DFT results

Q: What does DFT (LDA) give for Co3Fe2Ge (P-3m1, No. 164) (compare: mixture)?
A: The V0 (LDA) is 10.74 Å³/atom, the E_form calculated within the LDA is -0.058 eV atom⁻¹ and the maximum atomic moment m_max within the LDA is 2.60 μ_B.